Calculated properties

compound & symmetry & theory & electronic density of states at the Fermi level N(EF) [per eV per atom] \\
\hline
orthorhombic BaSr7Ca5 & Imm2 & r2SCAN & 0.96 \\
tetragonal Ca2LaSiN & P4/mmm & r2SCAN & 0.024 \\
Sr4Bi3 & I-43d & r2SCAN+rVV10 & 0.81 \\
tetragonal GdRu2SiP & I4mm & r2SCAN & 0.32 \\
trigonal Hf3Pd4In2 & P-3m1 & r2SCAN & 0.41 \\
hexagonal Zr6CoAu2 & P-62m & r2SCAN & 1.29 \\
Sc2Zr4In3C3 & C2/c & r2SCAN & 0.46 \\
tetragonal La2RhPt3Zn4 & P-4m2 & r2SCAN & 0.48 \\
tetragonal CaNiSiN & P4/nmm & r2SCAN & 0.23 \\
tetragonal YFe2GeSi & I4mm & r2SCAN & 0.27 \\
LiYbCu2P2 & P-3m1 & r2SCAN & 0.69 \\
tetragonal Co2RhPd & P4/mmm & r2SCAN & 0.73 \\
PdSbSe4 & C2/m & r2SCAN+rVV10 & 0.64 \\
rhombohedral MgZn17In & R3m & r2SCAN & 0.30 \\
monoclinic Sc2Rh3Ir3B4 & P2/m & r2SCAN & 0.28 \\
tetragonal Sc3S4 & I4/mmm & r2SCAN & 0.26 \\
monoclinic Y3GeTe2 & C2/c & r2SCAN+rVV10 & 0.31 \\
VNiZn2 & P4/mmm & r2SCAN & 0.25 \\
ScFeGe & Pnma & r2SCAN & 0.63 \\
orthorhombic BaCuGe & Pnma & r2SCAN & 0.52 \\
DyPo & Fm-3m & r2SCAN+rVV10 & 0.63 \\
PdRhTiSe4 & Cm & r2SCAN & 0.52 \\
hexagonal Y5Si3H & P63/mcm & r2SCAN & 0.47 \\
Er2Au & Pnma & r2SCAN & 0.79 \\